First-principles data

* C$_2$NTi$_9$Zn$_3$ (P$\bar{3}$m1, No. 164): r2SCAN+D3(BJ) unit-cell volume 207.5 Å³, number of atoms in the cell 15, volume per atom 13.83 Å³
* AsBaNa (P$\bar{6}$2m, No. 189): DFT (r2SCAN) unit cell volume (9 atoms) 272.8 Å³, volume per atom 30.31 Å³
* ZrTi3C2F4 (Pm): r2SCAN+rVV10 unit-cell volume 115.9 Å³, number of atoms in the cell 10, volume per atom 11.59 Å³
* As$_3$S$_2$SbSe$_4$ (Cm, No. 8): r2SCAN+rVV10+SOC unit-cell volume 489.3 Å³, number of formula units Z 2
* AlF$_6$K$_2$Li (P$\bar{3}$m1, No. 164): DFT (r2SCAN) unit cell volume 132.9 Å³, number of formula units Z 1
* Cd$_2$SSe (Pna2$_1$, No. 33): r2SCAN+rVV10 unit-cell volume 426.6 Å³, number of formula units Z 4
* CdCl$_6$K$_2$Tl$_2$ (C2/m, No. 12): r2SCAN+rVV10 unit cell volume (Z = 2) 680.9 Å³
* Hf$_3$N$_2$Te$_2$Zr (P3m1, No. 156): hybrid DFT (HSE06) conventional cell volume 136.6 Å³, number of formula units Z 1
* GeSi5 (Imm2): PET-OMat-S (machine-learned potential) conventional cell volume (Z = 2) 250.6 Å³
* Mo4Co3Ir (Pmm2): DFT (PBEsol) conventional cell volume 104.6 Å³, number of atoms in the cell 8
* C$_2$SeSnTi$_4$ (P$\bar{6}$m2, No. 187): r2SCAN+rVV10 unit cell volume 112.5 Å³, number of formula units Z 1
* ordered CdS$_{0.75}$Te$_{0.25}$ (Cm, No. 8): DFT (PBEsol) cell volume V (16 atoms) 427.5 Å³
* AlGaRb$_2$S$_4$ (C2, No. 5): DFT (r2SCAN) volume of the conventional unit cell 517.7 Å³, number of formula units Z 2, volume per atom 32.36 Å³
* thorium(IV) nitride (R$\bar{3}$m, No. 166): revTPSS unit-cell volume (hexagonal axes) 353.2 Å³, number of formula units Z 3
* AlGaN$_4$Y$_2$ (I$\bar{4}$, No. 82): DFT (PBEsol) volume of the conventional unit cell 204.2 Å³, number of formula units Z 2
* SrAgLaIn (P4mm): PET-MAD-S 1.6 (machine-learned potential) unit cell volume (4 atoms) 121.4 Å³, volume per atom 30.35 Å³
* Ga2AlP2As (P3m1): PET-MAD-S 1.6 (machine-learned potential) cell volume (Z = 1) 126.8 Å³, volume per atom 21.14 Å³
* PbSe$_3$Tl$_4$ (P4/ncc, No. 130): r2SCAN+rVV10 cell volume V (32 atoms) 921.3 Å³
* Sb$_2$Se$_2$Te (R$\bar{3}$m, No. 166): vdW-DF3-opt1 unit cell volume (hexagonal axes) 424.7 Å³, number of atoms in the cell 15, volume per atom 28.31 Å³
* Ba$_3$CaIrO$_6$ (R$\bar{3}$c, No. 167): DFT (r2SCAN) unit cell volume (hexagonal axes, 66 atoms) 1069 Å³, volume per atom 16.20 Å³
* As$_5$Ca$_3$InW (Pm, No. 6): DFT (r2SCAN) unit-cell volume 1517 Å³, number of atoms in the cell 60
* CdCsNaO$_2$ (C2/m, No. 12): B3LYP volume of the conventional unit cell 398.1 Å³, number of atoms in the cell 20, volume per atom 19.91 Å³
* AgSSb (C2/m, No. 12): DFT (LDA) (remark: doubtful: it relaxed to a cell whose proportions differ from the given one's by over 8%) unit cell volume 265.3 Å³, number of atoms in the cell 12, volume per atom 22.11 Å³
* FeGeMg (Pnma, No. 62): DFT (r2SCAN) unit cell volume (Z = 4) 195.1 Å³